Simulation summary

Within HSE06, Pt2IrRh (space group F222) is found to have a unit cell volume of 230.2 Å³ and a number of atoms in the cell of 16. Within PET-OMat-S (machine-learned potential), tetragonal spinel zinc manganese oxide (remark: not the ground state) is found to have a unit cell volume (Z = 4) of 317.5 Å³. Ti2B2C (space group R-3m) was studied in PBEsol, where its unit cell volume (hexagonal axes) equals 135.0 Å³ and its number of atoms in the cell equals 15. Within PBE, Li3Ge (space group Fm-3m) is found to have a unit cell volume (Z = 4) of 240.8 Å³. Within EAM (force field), Co3Pd2Ni3 (space group Pmmm) is found to have a unit cell volume (8 atoms) of 97.16 Å³ and a volume per atom of 12.14 Å³. Within r2SCAN, NbAgF6 (space group Fm-3m) is found to have a unit cell volume (Z = 4) of 655.4 Å³. In4MnCdSe8 (space group P-4) was studied in r²SCAN+rVV10, where its unit cell volume (Z = 1) equals 393.5 Å³. Within r2SCAN, RbMg6AlGe3O14HF (space group P-1) is found to have a unit cell volume (Z = 2) of 656.6 Å³ and a volume per atom of 12.16 Å³. YLuO3 (space group P3m1) was studied in PBEsol, where its unit cell volume equals 63.56 Å³ and its number of atoms in the cell equals 5. Within r2SCAN, silver metasilicate (space group P21/c) is found to have a unit cell volume of 336.7 Å³ and a number of formula units Z of 4. Within PBEsol, LaSiN2H (space group Pca21) is found to have a unit cell volume of 243.8 Å³ and a number of atoms in the cell of 20. Au3Ba2 (space group R-3m) was studied in PBEsol, where its unit cell volume (hexagonal axes, 15 atoms) equals 455.5 Å³ and its volume per atom equals 30.36 Å³. FeCaO2Br (space group C2/m) was studied in PBEsol, where its unit cell volume equals 331.9 Å³, its number of atoms in the cell equals 20 and its volume per atom equals 16.60 Å³. Within LDA, HfTl2Cl4Br2 (space group C2/m) is found to have a unit cell volume (18 atoms) of 471.1 Å³. Within MACE-MPA-0 (machine-learned potential), Ni2MoP2 (space group P-3m1) is found to have a unit cell volume (Z = 1) of 65.17 Å³. Within PBEsol, 24R-carborundum is found to have a unit cell volume (hexagonal axes) of 496.9 Å³, a number of formula units Z of 24 and a volume per atom of 10.35 Å³.